Formula & Space group & Functional & Imaginary refractive index k of the film at 248 nm & n_film(248 nm) \\
\hline
Ca4PbTe5 & R-3m & r2SCAN+rVV10 with the gap of HSE06, with independent particles & 2.25 & 1.83 \\
LiCrTiO4 & Imma & r2SCAN+U with the gap of HSE06, with independent particles & 0.18 & 2.49 \\